r²SCAN gives Hf3Ru3GeAs2 (#189) a bulk modulus of 210 GPa. r²SCAN predicts that Li3Ca2PaSe6 (C2/m) has a field gradient Vzz (Ca) of 0.49 ×10²¹ V/m², a field gradient's asymmetry (Ca) of 0.45, a quadrupole coupling size (Ca) of 0.481 MHz, a highest NQR line (Ca) of 0.101 MHz, a field gradient Vzz (Pa) of -1.39 ×10²¹ V/m² and a field gradient's asymmetry (Pa) of 0.34. PBEsol gives a neutral vacant indium site (Va_In) (site 2 of 4) in In7AsSb6 (#119) (28-atom supercell) a calculated gap between filled and empty levels of 0.000 eV. HSE06 gives ordered Ta0.5Nb0.5RuSb (#6) a calculated band gap of 1.10 eV. r²SCAN gives Ti4TaZn3 (P4/mmm) a states at the Fermi level per eV per atom of its element (Ti 3d) of 0.79, a states at the Fermi level per eV per atom of its element (Ta 5d) of 0.56 and a states at the Fermi level per eV per atom of its element (Zn 3d) of 0.009. r²SCAN predicts that CrGeAl2 (#139) (at p = 10 GPa) has a density of states within about 0.4 eV of the Fermi level of 0.385 states/eV per atom and a largest spin moment on one atom of 2.409 μB. r2SCANh predicts that Na2Zn2Si2O7 (#40) has a magnetic moment of 0.00 μB per atom. r2SCAN+U gives CsPu(AsO4)2 (#147) an energy above hull of 31 meV/atom and a density of 4.82 g/cm³. a learned potential predicts that glassy Si0.39Y0.34Al0.27O0.87N0.55 has a density of 3.807 g/cm³, a number density of 79.137 atoms/nm³ and a mean coordination of the cations of 4.908. r²SCAN predicts that NbW2 (#164) has a states at the Fermi level per eV per atom of its element (Nb 4d) of 0.37 and a states at the Fermi level per eV per atom of its element (W 5d) of 0.29. PET-MAD-S 1.6 (machine-learned potential) predicts that a neutral Ir vacancy (site 2 of 2) in NbWIr6 (P-6m2) (24-atom cell, from the pure elements) has a formation energy of 2.59 eV. r2SCAN+rVV10 predicts that C12H12N2Te2 (#2) (remark: doubtful: the cell may not be fully relaxed) has a hole mass (harmonic mean over directions) of 1.253 m_e. HSE06+D3(BJ) gives HfZrTiTeS5 (#1) a formation energy of -1.61 eV per atom. r²SCAN predicts that ZrPtCuIn (#216) has a mean Bader charge (Zr) of 1.66 e, a mean Bader charge (Pt) of -1.66 e, a mean Bader charge (Cu) of -0.35 e and a mean Bader charge (In) of 0.35 e. r2SCAN with HSE06 band edges predicts that the CaSi/Si(001) metal-semiconductor junction, with O segregated at the interface (remark: this method failed its lab check) has an electron barrier of 0.48 eV and a hole barrier of 0.64 eV. HSE06 gives K2LiIrH6 (#164) a calculated band gap of 4.61 eV.